Computed values

Calculations on fcc Ni with DFT (PBE) yield a cell volume of 43.48 Å³ and a number of atoms in the cell of 4. Calculations on Ga (No. 205) with WC yield a conventional cell volume (8 atoms) of 147.9 Å³. Calculations on Ti2Si5C7 (No. 160) with PET-OMat-S (machine-learned potential) yield a unit-cell volume (hexagonal axes, 42 atoms) of 474.3 Å³. With r2SCAN+rVV10, we obtain for Tl3Sc3USe8 (No. 166) a unit-cell volume (hexagonal axes) of 1251 Å³ and a number of atoms in the cell of 45. Calculations on BaSrZrTiO6 (No. 47) with rigid-ion Morse (force field) yield a conventional cell volume of 134.9 Å³, a number of formula units Z of 1 and a volume per atom of 13.49 Å³. With DFT-LDA, we obtain for 2H-WS2 a volume of the unit cell of 102.5 Å³, a number of atoms in the cell of 6 and a volume per atom of 17.08 Å³. Calculations on demicheleite-(Cl) (BiSCl) (Pnma) with r2SCAN meta-GGA yield a unit cell volume of 325.1 Å³ and a number of formula units Z of 4. Calculations on SrMg2CuIn (I4mm) with MACE-MPA-0 (machine-learned potential) yield a unit cell volume of 256.0 Å³ and a number of atoms in the cell of 10. With HSE06 hybrid DFT, we obtain for In2Si2O7 (C2/m) a cell volume V of 264.1 Å³ and a number of atoms in the cell of 22. With PET-MAD-S 1.6 (machine-learned potential), we obtain for Ag5Au3 (No. 123) a unit-cell volume (8 atoms) of 140.6 Å³. Calculations on In3BP4 (Amm2) with DFT (PBEsol) yield a unit cell volume (16 atoms) of 344.7 Å³ and a volume per atom of 21.54 Å³. With r2SCAN meta-GGA, we obtain for WSi2P2 (No. 194) a unit cell volume of 179.4 Å³, a number of formula units Z of 2 and a volume per atom of 17.94 Å³.